| Formula | Symmetry | Theory | Result |
|---|---|---|---|
| BaPtS$_3$ | P6$_3$/mmc, #194 | PET-OMat-S (machine-learned potential) | unit cell volume 244.7 Å³; number of formula units Z 2; volume per atom 24.47 Å³ |
| MoPt2Ni2 | C2/m | mBEEF | volume of the conventional unit cell (Z = 2) 129.9 Å³ |